Computed values

Formula  Symmetry  Case  Theory  Harmonic vibrational heat capacity at 298 K calculated with r2SCAN [J/(mol K)]
rhombohedral ZnTa$_{2}$O$_{6}$ (zinc tantalate)  #146  -  r2SCAN, harmonic, at constant volume  171.9
rhombohedral Zn$_{3}$BeS$_{4}$  #160  -  r2SCAN, harmonic, at constant volume  172.8
tetragonal ScHfSb  #129  -  r2SCAN, harmonic, at constant volume  71.7
pyrite-type ZnSe2  Pa-3  element: Zn  r2SCAN, harmonic, at constant volume  71.7